Q: What does r²SCAN+rVV10 give for orthorhombic K₃SbSe₃S (Cmc2₁)?
A: The volume is 30.7 Å^3/atom.

Task: estimate the r²SCAN+rVV10 result for trigonal Na₇S₂Cl₃ (P3m1).
Answer: min. optical phonon freq. (Γ point) 43 cm⁻¹, highest optical phonon frequency for q → 0 including the nonanalytic term 294 cm⁻¹ and mean polar phonon frequency 130 cm⁻¹

Task: estimate the r2SCAN result for fcc calcium metal (Fm3̄m).
Answer: density 1.54 g/cm^3, signed distance to the hull of all other phases (positive above) 1 meV/atom and total DOS at the Fermi energy 1.24 per eV per atom
Experimentally, Ca (Fm-3m) has a density of 1.55 g/cm³ (fc cubic, 293 K).

Q: What does PBEsol give for AlB2-type lutetium diboride?
A: The lowest optical-branch frequency at the BZ center (negative for an imaginary mode) is 362.9 cm⁻¹, the ab-plane electron-phonon resistivity at room temperature is 9.172 micro-ohm cm, the ρph(300 K) along c is 10.39 micro-ohm cm, the electron-phonon mass enhancement parameter λ is 0.356 and the electron MFP at room temperature is 11.74 nm.

Q: What does r²SCAN+rVV10 give for scheelite-type sodium rhenate(VII)?
A: The volume is 13.3 Å^3/atom.

Q: What does r²SCAN+rVV10 give for trigonal Cs₂Bi₂ZrSe₆ (P3̄1m)?
A: The net spin moment is 0.00 μB/atom.

Task: estimate the PBE result for B1 calcium monotelluride (at 1.5 GPa).
Answer: me* 0.33 m₀

Task: estimate the r²SCAN+rVV10, harmonic result for trigonal LiAlP₂S₆ (P312) (element: Li).
Answer: RMS displacement of Li along one axis at 298 K (r2SCAN) 0.180 Å